Calculated properties

orthorhombic ZrNbO4F (space group P2221)
functional: r2SCAN meta-GGA
self-trapped electron level depth: 1.57 eV
electron self-trapping energy: 0.63 eV
EST (electron localised on a metal or metalloid): 0.63 eV